First-principles data

1. Ca4BiSe2Cl in I4/mmm: TPSS unit-cell volume (16 atoms) 452.3 Å³
2. MgInAlO4 in R3m: DFT-PBE unit-cell volume (hexagonal axes) 241.9 Å³, number of formula units Z 3
3. RhNiSi4 in R-3m: TPSS unit-cell volume (hexagonal axes, Z = 3) 253.1 Å³
4. TiPt4Al3 in I4/mmm: MACE-MPA-0 (machine-learned potential) unit-cell volume (Z = 2) 241.6 Å³, volume per atom 15.10 Å³
5. MnCl2·2H2O in C2/m: r²SCAN+rVV10 unit-cell volume (18 atoms) 225.0 Å³
6. Co4Pd6Pt4Zn in I4/mmm: DFT-PBEsol unit-cell volume (30 atoms) 405.9 Å³
7. Pt2Se3 in Cmcm: rev-vdW-DF2 unit-cell volume (Z = 4) 468.5 Å³
8. Ti3WNi2 in P4/mmm: DFT-PBEsol unit-cell volume 83.87 Å³, number of atoms in the cell 6
9. TiVWFe9 in R3m: DFT-PBEsol unit-cell volume (hexagonal axes, 36 atoms) 399.9 Å³
10. Ac2NiMnO6 in C2/m: r²SCAN+U unit-cell volume 243.0 Å³, number of formula units Z 2
11. CdLa3O in Pm-3m: DFT-r2SCAN unit-cell volume (5 atoms) 131.4 Å³, volume per atom 26.28 Å³
12. Tl2Cu2Cl3Br3 in Cm: DFT-PBEsol unit-cell volume 489.0 Å³, number of formula units Z 2
13. Mg2Zn3Se2Te3 in R3m: DFT-HSE06 unit-cell volume (hexagonal axes, 30 atoms) 843.1 Å³
14. Ti5NbC3 in C2/m: DFT-PBEsol unit-cell volume (Z = 8) 945.4 Å³
15. fluorite-type GeO2: DFT-PBEsol unit-cell volume 108.9 Å³, number of formula units Z 4
16. Sr5Nb4O15 in P-3m1: r²SCAN+rVV10 unit-cell volume 316.3 Å³, number of atoms in the cell 24
17. Ta8AlGaGe2 in P422: DFT-PBEsol unit-cell volume 198.5 Å³, number of formula units Z 1
18. Sc2TiO5 in Cmc21: DFT-PBEsol unit-cell volume 394.7 Å³, number of atoms in the cell 32, volume per atom 12.34 Å³
19. PrPt in Pnma: MS2 unit-cell volume (Z = 4) 190.2 Å³
20. HgZnSe2 in P3m1: DFT-PBEsol unit-cell volume 101.9 Å³, number of formula units Z 1
21. Cu3BS4 in I-42m: DFT-r2SCAN unit-cell volume 250.6 Å³, number of formula units Z 2
22. SrTa2O6 in Pnma: rVV10 unit-cell volume 488.5 Å³, number of atoms in the cell 36
23. Na2C2O4 in P-1: r²SCAN+rVV10 unit-cell volume 93.36 Å³, number of atoms in the cell 8
24. BaSrMgB2S6 in Cm: DFT-PBEsol unit-cell volume (Z = 2) 465.4 Å³
25. YInO3 in P6_3/mmc: DFT-PBEsol unit-cell volume (10 atoms) 140.0 Å³
26. MgCuAl2 in Cmcm: PET-OMat-S (machine-learned potential) unit-cell volume 264.2 Å³, number of atoms in the cell 16, volume per atom 16.51 Å³
27. MoVRuC in P-3m1: MACE-MPA-0 (machine-learned potential) unit-cell volume (8 atoms) 97.79 Å³
28. CaV2Ga4 in I4/mmm: PET-OMAD-S (machine-learned potential) unit-cell volume 222.4 Å³, number of atoms in the cell 14
29. Ba2BN2H in R-3m: DFT-PBEsol unit-cell volume (hexagonal axes, Z = 3) 387.9 Å³
30. PbVO4 in C2/c: r²SCAN+U unit-cell volume (Z = 8) 755.0 Å³, volume per atom 15.73 Å³
31. Mn7Al10Pb2 in P4/nmm: DFT-r2SCAN unit-cell volume (38 atoms) 616.4 Å³, volume per atom 16.22 Å³
32. Ba2UO3N in Immm: DFT-r2SCAN unit-cell volume 259.1 Å³, number of atoms in the cell 14